Calculated properties

formula & symmetry & functional & result \\
\hline
Fe$_{14}$NiIr & #65 & r2SCAN meta-GGA & electrons per atom (filled shells, Fe 3d) 6.7; band centre from the Fermi level (filled shells, Fe 3d) -2.50 eV; electrons per atom (filled shells, Ni 3d) 8.7; band centre from the Fermi level (filled shells, Ni 3d) -2.99 eV; electrons per atom (filled shells, Ir 5d) 8.1; band centre from the Fermi level (filled shells, Ir 5d) -3.56 eV \\
Pb$_2$Cu(AsO$_4$)$_2$ & #12 & r2SCAN meta-GGA & energy above hull 13 meV/atom; cohesive energy 4.24 eV/atom; density 6.10 g/cm³; formation energy with spin-orbit coupling -1.263 eV/atom \\
BiTeSe & #12 & HSE06 hybrid DFT & computed band gap 0.52 eV \\
YOs$_2$Si$_2$ & #139 & r2SCAN meta-GGA & percent change of axes for 1 percent of volume (a) 0.31; percent change of axes for 1 percent of volume (c) 0.37 \\